With r2SCAN+rVV10, we obtain for Ba4As (Fdd2) a unit cell volume of 2214 Å³ and a number of formula units Z of 8.
With PET-OMAD-S (machine-learned potential), we obtain for MoAl5 (Amm2) a unit-cell volume of 185.1 Å³ and a number of formula units Z of 2.
Calculations on Ni2SeTe (P-6m2) with PET-OMat-S (machine-learned potential) yield a unit-cell volume of 67.77 Å³ and a number of formula units Z of 1.
With PET-OMAD-S (machine-learned potential), we obtain for Ru4As6BiP (Cm) a conventional cell volume (Z = 2) of 410.5 Å³.
Calculations on ilmenite-type cadmium metastannate with DFT (LDA) yield a volume of the unit cell (hexagonal axes) of 379.0 Å³, a number of atoms in the cell of 30 and a volume per atom of 12.63 Å³.
With DFT-r2SCAN, we obtain for Sc6IrGa3 (P2_1/m) a unit-cell volume of 385.2 Å³ and a number of atoms in the cell of 20.
With DFT-PBEsol, we obtain for ordered Sn0.25Si0.25Ge0.5 (P-4m2) a unit-cell volume of 98.94 Å³ and a number of atoms in the cell of 4.
Calculations on PtCd2Zn (Pmm2) with DFT-PBE yield a cell volume V of 71.57 Å³, a number of formula units Z of 1 and a volume per atom of 17.89 Å³.
Calculations on NbMoRh6 (P4/mmm) with DFT-r2SCAN yield a cell volume V of 114.0 Å³ and a number of atoms in the cell of 8.
With DFT-r2SCAN, we obtain for Ca2RuNbO6 (P2_1/m) a cell volume V of 235.6 Å³ and a number of formula units Z of 2.
With DFT-PBEsol, we obtain for Sc5AgS8 (F-43m) a unit cell volume of 1199 Å³, a number of atoms in the cell of 56 and a volume per atom of 21.40 Å³.
Calculations on AgTlSe2 (I-4m2) with r2SCAN+D4 yield a volume of the conventional unit cell (8 atoms) of 197.9 Å³.